DFT results

r2SCAN+rVV10 with HSE06 band edges run on tetragonal Ba₂ZrO₄(001)/anti-Ruddlesden-Popper Ca₄P₂O(001) finished: valence offset (film less substrate) = -2.45 eV, conduction offset (film less substrate) = 0.128 eV